Simulation summary

## NbTi₃Sb (space group P-1, No. 2)
r2SCAN results
Drude plasma energy ħΩ_p: 1.66 eV
rms electron group velocity at EF: 1.68 ×10⁵ m/s
λ × ρ0: 33.1 ×10⁻¹⁶ Ω m²
minimum plasma frequency: 1.47 eV
largest intraband plasma frequency: 1.95 eV
ρλ product along the best axis: 26.0 ×10⁻¹⁶ Ω m²

## SnCr₂TlO₈ (space group C2/m, No. 12)
r2SCAN+U results
Drude plasma energy ħΩ_p: 0.80 eV
rms electron group velocity at EF: 1.25 ×10⁵ m/s
λ × ρ0: 105 ×10⁻¹⁶ Ω m²
minimum plasma frequency: 0.49 eV
largest intraband plasma frequency: 1.03 eV
ρλ product along the best axis: 66.8 ×10⁻¹⁶ Ω m²

## Pd15Sn4Sb (space group P4/mmm)
r2SCAN results
Drude plasma energy ħΩ_p: 2.33 eV
rms electron group velocity at EF: 4.33 ×10⁵ m/s
λ × ρ0: 41.1 ×10⁻¹⁶ Ω m²
minimum plasma frequency: 1.89 eV
largest intraband plasma frequency: 2.52 eV
ρλ product along the best axis: 35.2 ×10⁻¹⁶ Ω m²

## AuIrCa₄ (space group C2/c, No. 15)
r2SCAN results
Drude plasma energy ħΩ_p: 2.54 eV
rms electron group velocity at EF: 3.74 ×10⁵ m/s
λ × ρ0: 30.7 ×10⁻¹⁶ Ω m²
minimum plasma frequency: 2.23 eV
largest intraband plasma frequency: 3.03 eV
ρλ product along the best axis: 21.9 ×10⁻¹⁶ Ω m²

## IrRu₅Cr₂ (space group Amm2, No. 38)
r2SCAN results
Drude plasma energy ħΩ_p: 4.93 eV
rms electron group velocity at EF: 4.76 ×10⁵ m/s
λ × ρ0: 11.1 ×10⁻¹⁶ Ω m²
minimum plasma frequency: 4.76 eV
largest intraband plasma frequency: 5.08 eV
ρλ product along the best axis: 10.1 ×10⁻¹⁶ Ω m²

## SrMoO3 (space group P4/mmm)
r2SCAN+U results
Drude plasma energy ħΩ_p: 3.03 eV
rms electron group velocity at EF: 5.86 ×10⁵ m/s
λ × ρ0: 31.8 ×10⁻¹⁶ Ω m²
minimum plasma frequency: 0.19 eV
largest intraband plasma frequency: 5.23 eV
ρλ product along the best axis: 10.7 ×10⁻¹⁶ Ω m²

## InZnPd₆ (space group P4/mmm, No. 123)
r2SCAN results
Drude plasma energy ħΩ_p: 5.54 eV
rms electron group velocity at EF: 4.50 ×10⁵ m/s
λ × ρ0: 8.91 ×10⁻¹⁶ Ω m²
minimum plasma frequency: 5.45 eV
largest intraband plasma frequency: 5.72 eV
ρλ product along the best axis: 8.46 ×10⁻¹⁶ Ω m²

## Po (space group R-3m, No. 166)
r2SCAN+rVV10 results
Drude plasma energy ħΩ_p: 11.00 eV
rms electron group velocity at EF: 17.4 ×10⁵ m/s
λ × ρ0: 7.09 ×10⁻¹⁶ Ω m²
minimum plasma frequency: 10.93 eV
largest intraband plasma frequency: 11.04 eV
ρλ product along the best axis: 7.04 ×10⁻¹⁶ Ω m²

## Ag₅Sr (space group P6/mmm, No. 191)
r2SCAN results
Drude plasma energy ħΩ_p: 6.47 eV
rms electron group velocity at EF: 9.84 ×10⁵ m/s
λ × ρ0: 12.1 ×10⁻¹⁶ Ω m²
minimum plasma frequency: 5.54 eV
largest intraband plasma frequency: 8.03 eV
ρλ product along the best axis: 8.45 ×10⁻¹⁶ Ω m²

## InZnTi₄O₂ (space group P-6m2, No. 187)
r2SCAN results
Drude plasma energy ħΩ_p: 2.81 eV
rms electron group velocity at EF: 2.52 ×10⁵ m/s
λ × ρ0: 17.0 ×10⁻¹⁶ Ω m²
minimum plasma frequency: 2.73 eV
largest intraband plasma frequency: 2.84 eV
ρλ product along the best axis: 16.2 ×10⁻¹⁶ Ω m²

## Ta2C (space group P-31m)
r2SCAN results
Drude plasma energy ħΩ_p: 3.49 eV
rms electron group velocity at EF: 4.42 ×10⁵ m/s
λ × ρ0: 19.0 ×10⁻¹⁶ Ω m²
minimum plasma frequency: 3.22 eV
largest intraband plasma frequency: 3.97 eV
ρλ product along the best axis: 14.7 ×10⁻¹⁶ Ω m²

## Pd₃RhLa₂Ge₄ (space group P-4m2, No. 115)
r2SCAN results
Drude plasma energy ħΩ_p: 3.98 eV
rms electron group velocity at EF: 4.59 ×10⁵ m/s
λ × ρ0: 14.9 ×10⁻¹⁶ Ω m²
minimum plasma frequency: 2.05 eV
largest intraband plasma frequency: 4.66 eV
ρλ product along the best axis: 11.0 ×10⁻¹⁶ Ω m²

## In₃Mg₅Sr₂ (space group Ibam, No. 72)
r2SCAN results
Drude plasma energy ħΩ_p: 3.33 eV
rms electron group velocity at EF: 4.91 ×10⁵ m/s
λ × ρ0: 23.4 ×10⁻¹⁶ Ω m²
minimum plasma frequency: 2.84 eV
largest intraband plasma frequency: 3.59 eV
ρλ product along the best axis: 20.9 ×10⁻¹⁶ Ω m²

## PtIrRhNi (space group P4mm, No. 99)
r2SCAN results
Drude plasma energy ħΩ_p: 5.10 eV
rms electron group velocity at EF: 3.81 ×10⁵ m/s
λ × ρ0: 7.92 ×10⁻¹⁶ Ω m²
minimum plasma frequency: 3.74 eV
largest intraband plasma frequency: 5.66 eV
ρλ product along the best axis: 6.56 ×10⁻¹⁶ Ω m²

## PtPd₁₂Mg₃ (space group P4/mmm, No. 123)
r2SCAN results
Drude plasma energy ħΩ_p: 4.43 eV
rms electron group velocity at EF: 3.07 ×10⁵ m/s
λ × ρ0: 9.90 ×10⁻¹⁶ Ω m²
minimum plasma frequency: 3.70 eV
largest intraband plasma frequency: 4.75 eV
ρλ product along the best axis: 9.02 ×10⁻¹⁶ Ω m²

## La₂SbN (space group P4/nmm, No. 129)
r2SCAN+rVV10 results
Drude plasma energy ħΩ_p: 0.47 eV
rms electron group velocity at EF: 2.22 ×10⁵ m/s
λ × ρ0: 546 ×10⁻¹⁶ Ω m²
minimum plasma frequency: 0.46 eV
largest intraband plasma frequency: 0.48 eV
ρλ product along the best axis: 483 ×10⁻¹⁶ Ω m²

## ScNiSb2 (space group P4/nmm)
r2SCAN results
Drude plasma energy ħΩ_p: 4.30 eV
rms electron group velocity at EF: 4.88 ×10⁵ m/s
λ × ρ0: 14.7 ×10⁻¹⁶ Ω m²
minimum plasma frequency: 2.93 eV
largest intraband plasma frequency: 4.84 eV
ρλ product along the best axis: 11.7 ×10⁻¹⁶ Ω m²

## Al₄Y₃La (space group P4/mmm, No. 123)
r2SCAN results
Drude plasma energy ħΩ_p: 3.45 eV
rms electron group velocity at EF: 5.69 ×10⁵ m/s
λ × ρ0: 25.8 ×10⁻¹⁶ Ω m²
minimum plasma frequency: 3.40 eV
largest intraband plasma frequency: 3.47 eV
ρλ product along the best axis: 25.6 ×10⁻¹⁶ Ω m²

## Sc₈P₃NS₃ (space group R-3m, No. 166)
r2SCAN results
Drude plasma energy ħΩ_p: 2.93 eV
rms electron group velocity at EF: 3.26 ×10⁵ m/s
λ × ρ0: 20.6 ×10⁻¹⁶ Ω m²
minimum plasma frequency: 2.72 eV
largest intraband plasma frequency: 3.03 eV
ρλ product along the best axis: 19.5 ×10⁻¹⁶ Ω m²

## UPb3 (space group Pm-3m)
r2SCAN results
Drude plasma energy ħΩ_p: 5.23 eV
rms electron group velocity at EF: 7.11 ×10⁵ m/s
λ × ρ0: 14.0 ×10⁻¹⁶ Ω m²

## Y3Zn3Al (space group C2/m)
r2SCAN results
Drude plasma energy ħΩ_p: 2.60 eV
rms electron group velocity at EF: 2.67 ×10⁵ m/s
λ × ρ0: 21.2 ×10⁻¹⁶ Ω m²
minimum plasma frequency: 2.11 eV
largest intraband plasma frequency: 3.07 eV
ρλ product along the best axis: 16.4 ×10⁻¹⁶ Ω m²

## Zn₄PtPdTi₂ (space group P-4m2, No. 115)
r2SCAN results
Drude plasma energy ħΩ_p: 2.69 eV
rms electron group velocity at EF: 2.86 ×10⁵ m/s
λ × ρ0: 23.2 ×10⁻¹⁶ Ω m²
minimum plasma frequency: 2.55 eV
largest intraband plasma frequency: 2.76 eV
ρλ product along the best axis: 21.3 ×10⁻¹⁶ Ω m²

## Ga₄IrRh₃Y₂ (space group P-4m2, No. 115)
r2SCAN results
Drude plasma energy ħΩ_p: 4.20 eV
rms electron group velocity at EF: 5.24 ×10⁵ m/s
λ × ρ0: 15.2 ×10⁻¹⁶ Ω m²
minimum plasma frequency: 3.37 eV
largest intraband plasma frequency: 4.56 eV
ρλ product along the best axis: 12.8 ×10⁻¹⁶ Ω m²

## GaLa₄TeSe₂ (space group P2/m, No. 10)
r2SCAN+rVV10 results
Drude plasma energy ħΩ_p: 2.82 eV
rms electron group velocity at EF: 4.07 ×10⁵ m/s
λ × ρ0: 27.5 ×10⁻¹⁶ Ω m²
minimum plasma frequency: 2.54 eV
largest intraband plasma frequency: 3.12 eV
ρλ product along the best axis: 25.0 ×10⁻¹⁶ Ω m²